## RbCuH2 [Fd-3m, #227]
r²SCAN results
heat of formation: -0.14 eV/atom

## Ag2WO4 [Pnn2]
HSE06+D3 results
heat of formation: -1.19 eV/atom
expt.: Ag2WO4 (phase not stated): formation enthalpy -221.2 kcal/mol (298 K)

## gallium orthophosphate [I-4, #82]
HSE06 results
heat of formation: -2.31 eV/atom
expt.: GaPO4 (trigonal, P3121): formation enthalpy -1413 kJ/mol, or -2.441 eV/atom

## YRhBi2 [P4/nmm]
BEEF-vdW results
remark: doubtful: it includes the strain energy of another functional's geometry
heat of formation: -0.52 eV/atom